First-principles data

According to r2SCAN + spin-orbit coupling, Ba₃Bi₂MgO₉ (P3̄m1, trigonal) (remark: The undoped crystal's own electrons and holes change the coefficient by 10 μV/K or more up to 10²¹ per cm³ at 300 K, up to 10²¹ at 600 K and up to 10²¹ at 900 K, and the second set's often at heavier doping and lower temperature too. Those values, of which some even have their sign reversed, hang on the overlap, and on giving electrons and holes the same relaxation time. r2SCAN can close a real gap. HSE06 gives these bands a gap of 0.74 eV) has an undoped electrical conductivity over relaxation time along the a axis at 300 K of 2.8 ×10¹⁸ per Ω m s, an undoped electrical conductivity over relaxation time along the a axis at 600 K of 5.9 ×10¹⁸ per Ω m s, an undoped electrical conductivity over relaxation time along the a axis at 900 K of 9.7 ×10¹⁸ per Ω m s, a relaxation-time-normalized electrical conductivity of the undoped crystal parallel to the c axis at 300 K of 3.0 ×10¹⁸ per Ω m s, a relaxation-time-normalized electrical conductivity of the undoped crystal parallel to the c axis at 600 K of 5.9 ×10¹⁸ per Ω m s and a relaxation-time-normalized electrical conductivity of the undoped crystal parallel to the c axis at 900 K of 9.1 ×10¹⁸ per Ω m s.
According to r2SCAN+U, NiTh(PO₄)₂ (P3̄m1, trigonal) has an E above hull of 38 meV/atom, a crystallographic density Dx of 5.31 g cm⁻³ and a ΔEf with SOC of -2.777 eV/atom.
According to r2SCAN+rVV10 with HSE06 band edges, Fd-3m Gd2Ti2O7(100) on P63mc CdSe(11-20) (remark: 4f levels left out) has a barrier height for holes going from Gd₂Ti₂O₇ to CdSe of -1.40 eV and a barrier height for electrons going from CdSe to Gd₂Ti₂O₇ of 1.63 eV.
According to r2SCAN, Y₂PdPt₄Si₃ (P4̄m2, tetragonal) has an absorptive part of the interband relative permittivity at 3 eV of 9.6 and an absorptive part of the interband relative permittivity at 5 eV of 7.9.
At the HSE06 + spin-orbit coupling level, p-type carriers in Sr₆Mg₇H₂₆ (C2/m, monoclinic) shows a Seebeck coefficient at 900 K and a carrier concentration of 1e+18 cm⁻³ of 706 uV/K, a Seebeck coefficient at 900 K and a carrier concentration of 1e+19 cm⁻³ of 508 uV/K, a Seebeck coefficient at 900 K and a carrier concentration of 1e+20 cm⁻³ of 309 uV/K and a Seebeck coefficient at 900 K and a carrier concentration of 1e+21 cm⁻³ of 106 uV/K.
According to r2SCAN, Y₂RuIrAl (Imm2, orthorhombic) has a principal component of the electric field gradient at the yttrium site of -7.50 ×10²¹ V/m², a quadrupole asymmetry parameter for yttrium of 0.33, a principal component of the electric field gradient at the ruthenium site of -17.2 ×10²¹ V/m², a quadrupole asymmetry parameter for ruthenium of 0.31, a modulus of the ruthenium nuclear quadrupole coupling e²Qq/h of 191 MHz and a highest zero-field quadrupole resonance frequency of the Ru nuclei of 56.2 MHz.
At the r2SCAN+rVV10 level, SiC(110) [F4̄3m] with a NbGe₂(101̄0) overlayer (remark: this method failed a lab check: work of separation) shows an ideal work of separation of 2.66 J/m^2.
According to r2SCAN, CsPdRhF₆ (Imma, orthorhombic) has an E above hull of 0.0 meV/atom, a cohesive energy of 3.74 eV/atom and a crystallographic density Dx of 4.98 g cm⁻³. Experimentally, CsPdRhF6 (cubic, Fd-3m) has a density of 5.02 g/cm³ (X-ray).